Within HSE06, the (110) surface of tetragonal Ir3Rh5 (No. 123) (9.5 Å film) is found to have an E_vac − EF of 5.4 eV.
Within r²SCAN, the (101) surface of orthorhombic Ru2Zn3Sn2 (No. 62) (top layer Sn, then Zn and Zn) is found to have an E_vac − EF of 4.4 eV.
The (100) surface of Pt2ZnGa2 (P4/mbm) (6.9 Å film) was studied in HISS, where its E_vac − EF equals 4.7 eV.
The (11-20) surface of rhombohedral FrRhF6 (No. 148) (4.0 Å film) was studied in PBEsol, where its E_vac − EF equals 7.1 eV.
The (110) surface of tetragonal BaAg2Sb2 (No. 129) (4.8 Å film) was studied in r²SCAN, where its E_vac − EF equals 3.9 eV.
The (010) surface of monoclinic Ca2Zn3In (No. 8) (6.8 Å film) was studied in HSEsol, where its E_vac − EF equals 3.7 eV.
Within r²SCAN+rVV10, a two-dimensional (2D) nanosheet of WReSeS3 (remark: doubtful) is found to have an E_vac − EF of 4.3 eV.
Within r²SCAN, the (110) surface of monoclinic Ti5Nb2Mo5 (No. 12) is found to have an E_vac − EF of 3.6 eV.
The (001) surface of monoclinic La6SiP2Se3 (No. 12) (top layer a half-occupied layer of Si, then La) was studied in r²SCAN+rVV10, where its E_vac − EF equals 3.3 eV.
Within r²SCAN+rVV10, the (10-10) surface of hexagonal MgSc2N (No. 194) (8.3 Å film) is found to have an E_vac − EF of 3.2 eV.
Within N12, a (10-11) slab of Co5Te6 (about 11 Å thick, with S for the outermost Te) is found to have an E_vac − EF of 4.6 eV.
Within r²SCAN, the (010) surface of orthorhombic EuAuIn4 (No. 63) (top layer a half-occupied layer of In, then In) is found to have an E_vac − EF of 4.1 eV.